DFT results

MoY$_{2}$O$_{6}$ (I4$_{1}$/acd) by r²SCAN -> F$_{vib}$(50 K) 67 meV/atom, F$_{vib}$(100 K) 65 meV/atom, F$_{vib}$(200 K) 56 meV/atom, F$_{vib}$(298 K) 38 meV/atom, F$_{vib}$(600 K) -51 meV/atom, F$_{vib}$(1000 K) -223 meV/atom
Mg$_{3}$B$_{7}$O$_{13}$F (R3c) by r²SCAN -> F$_{vib}$(50 K) 119 meV/atom, F$_{vib}$(100 K) 118 meV/atom, F$_{vib}$(200 K) 115 meV/atom, F$_{vib}$(298 K) 108 meV/atom, F$_{vib}$(600 K) 58 meV/atom, F$_{vib}$(1000 K) -55 meV/atom